Computed values

Within r2SCAN+rVV10, MgHgZn2Te4 in I-42m, tetragonal is found to have a bulk modulus of 46 GPa.
Within r2SCAN+rVV10, amorphous IGTO (Sn:In:Ga = 38:36:26) (remark: a learned potential made the glass) is found to have a density of 6.41 g/cm³.
Within DFT-PBEsol, the (100) face of Cu2FeSnS4 in I-42m, tetragonal (13.5 Å film) (remark: not the ground state) is found to have a density of states within about 0.2 eV of the Fermi level of 0.494 states/eV per atom, a spin polarisation near the Fermi level of -11.64 % and a largest spin moment on one atom of 2.906 μB.
VSb3(PO4)6 in R3, rhombohedral was studied in r2SCAN+U shifted to the HSE06 gap, where its refractive index at long wavelengths equals 1.66, its electronic permittivity equals 2.75, its refractive index at 589 nm equals 1.68, its birefringence at long wavelengths equals 0.015, its birefringence at 589 nm equals 0.018 and its Abbe number equals 44.
Within DFT-r2SCAN, Zr2BiP in P63/mmc, hexagonal is found to have a resistivity times mean free path along worst axis of 47.4 ×10⁻¹⁶ Ω m².
Within r2SCAN+rVV10, amorphous arsenic-antimony-selenium-sulfur (20 at.% As, 22 at.% Sb, 26 at.% Se and 32 at.% S) (remark: a learned potential made the glass) is found to have a harmonic heat capacity (100 K) of 0.227 J/(g K), a harmonic heat capacity (150 K) of 0.275 J/(g K), a harmonic heat capacity (200 K) of 0.300 J/(g K), a harmonic heat capacity (250 K) of 0.314 J/(g K), a harmonic heat capacity (300 K) of 0.322 J/(g K) and a harmonic heat capacity (400 K) of 0.331 J/(g K).
LaPdP in P-6m2 was studied in DFT-r2SCAN, where its volume equals 21.2 Å³/atom.
Within r2SCAN+rVV10, BaPdZrTe3 in P21/m is found to have an elastic constant (C44) of 25.8 GPa, an elastic constant (C55) of 23.3 GPa, an elastic constant (C66) of 37.2 GPa, an elastic constant (C15) of 1.8 GPa, an elastic constant (C25) of -6.3 GPa and an elastic constant (C35) of 4.3 GPa.
C8H12CdN6O4S2 in P21/c was studied in r2SCAN+rVV10, where its electron density of states mass equals 3.4 m_e, its effective density of conduction states at 300 K equals 1.5e+20 per cm³, its distance to the next conduction band equals 0.00 eV, its hole mass equals 5.1 m_e, its hole density of states mass equals 5.8 m_e and its effective density of valence states at 300 K equals 3.5e+20 per cm³.
Within r2SCAN+rVV10, Au2HgAs2 in C2/m, monoclinic is found to have a volume of 23.0 Å³/atom.
Ti6In2C in Fm-3m, cubic was studied in DFT-r2SCAN, where its volume equals 16.6 Å³/atom.
Within r2SCAN+rVV10, C8H7BF3K in Pca21, orthorhombic is found to have an energy of formation of -0.73 eV/atom.
Within DFT-r2SCAN, CdAl4Sb4Te in R3m, rhombohedral is found to have a net moment of 0.00 μB/atom.
NaSr2Nb3O10 in P4/mmm, tetragonal was studied in DFT-r2SCAN (remark: doubtful), where its hole mass (harmonic mean over directions) equals 2.065 m_e.
Sr2YScNi4Zn2 in C222, orthorhombic was studied in DFT-PBEsol, where its bulk modulus equals 72 GPa.
Within r2SCAN + SOC, HgAsP in R3m, rhombohedral (remark: The undoped crystal's own electrons and holes change the coefficient by 10 μV/K or more up to 10¹⁸ per cm³ at 600 K and up to 10¹⁹ at 900 K, and the second set's often at heavier doping and lower temperature too. Those values, of which some even have their sign reversed, hang on the gap, and on giving electrons and holes the same relaxation time. r2SCAN usually makes a gap too narrow. HSE06 gives these bands a gap of 0.70 eV) is found to have a undoped conductivity over relaxation time (300 K) of 0.00027 ×10¹⁸ per Ω m s, a undoped conductivity over relaxation time (600 K) of 0.11 ×10¹⁸ per Ω m s and a undoped conductivity over relaxation time (900 K) of 1.1 ×10¹⁸ per Ω m s.
Mg5Zn12Al2 in C2/m, monoclinic was studied in DFT-r2SCAN, where its states at the Fermi level equals 0.29 per eV per atom.
Within DFT-r2SCAN, Sr2LaO3 in Immm is found to have a width of the clear window above the lowest plasmon of 2.94 eV, a width of the hyperbolic range of photon energy of 0.00 eV, a chroma C* of 41, a lightness L* of 40, a redness a* of 30 and a yellowness b* of 28.
Within PBEsol+DMFT, a Cu-on-In substitution in wolframite-type InVO4 (1 in 4) is found to have a largest lasting moment of a d shell in the paramagnet of 0.895 μB and a largest instantaneous moment of a d shell of 1.109 μB.
Within r2SCAN+rVV10, C8H14K2O12 in P21/c is found to have an elastic constant (C44) of 13.8 GPa, an elastic constant (C55) of 9.5 GPa, an elastic constant (C66) of 15.1 GPa, an elastic constant (C15) of 5.3 GPa, an elastic constant (C25) of 0.4 GPa and an elastic constant (C35) of -1.0 GPa.
Within r2SCAN+U, NaAlVF6 in P-31c, trigonal is found to have a mean electron mass of 0.59 m_e.
Within r2SCAN+rVV10, F-43m BN(110) on Pbca HfO2(011), fit 2 is found to have a work of separation of 1.24 J/m², a shortest distance across of 1.46 Å and an interface dipole of 1.21 eV.
Within r2SCAN+rVV10, CsGd2Ag3Te5 in Cmcm, orthorhombic is found to have a highest mode slope of 3.6 cm-1/GPa, a highest mode Gruneisen parameter of 0.90, a least Gruneisen parameter of modes from 50 cm-1 of 0.9 and a bulk modulus of 38 GPa.
MgZrSe2 in P63/mmc, hexagonal was studied in DFT-r2SCAN, where its bulk modulus equals 90 GPa.